crystal; space group; functional; result
RbBi2Cl7; Cmmm; r2SCAN+rVV10; "electron density-of-states effective mass 0.60 mₑ; effective density of states for electrons at T = 300 K 1.2e+19 cm⁻³; energy separation to the next conduction band 0.52 eV; effective mass of holes 0.60 mₑ; DOS effective mass m*_DOS (holes) 0.89 mₑ; hole effective density of states (Nv) at 300 K 2.1e+19 cm⁻³"
MgHg2CdSe4; I-42m; r2SCAN+rVV10; "electron density-of-states effective mass 0.078 mₑ; effective density of states for electrons at T = 300 K 5.5e+17 cm⁻³; energy separation to the next conduction band 2.80 eV; effective mass of holes 0.77 mₑ; DOS effective mass m*_DOS (holes) 1.5 mₑ; hole effective density of states (Nv) at 300 K 4.7e+19 cm⁻³"
Cd(CH4N2S)2(SCN)2·2H2O; P-1; r2SCAN+rVV10; "electron density-of-states effective mass 4.3 mₑ; effective density of states for electrons at T = 300 K 2.2e+20 cm⁻³; energy separation to the next conduction band 0.36 eV; effective mass of holes 6.7 mₑ; DOS effective mass m*_DOS (holes) 7.0 mₑ; hole effective density of states (Nv) at 300 K 4.7e+20 cm⁻³"
BaTcO4Br; C2/m; r2SCAN+rVV10; "electron density-of-states effective mass 14 mₑ; effective density of states for electrons at T = 300 K 1.3e+21 cm⁻³; energy separation to the next conduction band 0.00 eV; effective mass of holes 2.2 mₑ; DOS effective mass m*_DOS (holes) 9.0 mₑ; hole effective density of states (Nv) at 300 K 6.7e+20 cm⁻³"
CoCr(PO4)2; P2_1/m; r2SCAN+U; "electron density-of-states effective mass 7.2 mₑ; effective density of states for electrons at T = 300 K 4.8e+20 cm⁻³; splitting between the lowest CB and the next like-spin CB 0.00 eV; energy of the opposite-spin conduction band minimum above the CBM 3.33 eV; effective mass of holes 3.3 mₑ; DOS effective mass m*_DOS (holes) 3.2 mₑ"
TlFeMo2O8; P-3m1; r2SCAN+U; "electron density-of-states effective mass 6.1 mₑ; effective density of states for electrons at T = 300 K 3.8e+20 cm⁻³; splitting between the lowest CB and the next like-spin CB 0.09 eV; effective mass of holes 3.8 mₑ; DOS effective mass m*_DOS (holes) 8.1 mₑ; hole effective density of states (Nv) at 300 K 5.8e+20 cm⁻³"
CuCoP2O7; P1; r2SCAN+U; "electron density-of-states effective mass 13 mₑ; effective density of states for electrons at T = 300 K 1.1e+21 cm⁻³; splitting between the lowest CB and the next like-spin CB 2.34 eV; effective mass of holes 7.3 mₑ; DOS effective mass m*_DOS (holes) 9.5 mₑ; hole effective density of states (Nv) at 300 K 7.3e+20 cm⁻³"
CsPaP2; R-3m; r2SCAN+rVV10; "electron density-of-states effective mass 16 mₑ; effective density of states for electrons at T = 300 K 1.6e+21 cm⁻³; energy separation to the next conduction band 0.08 eV; effective mass of holes 1.3 mₑ; DOS effective mass m*_DOS (holes) 9.0 mₑ; hole effective density of states (Nv) at 300 K 6.8e+20 cm⁻³"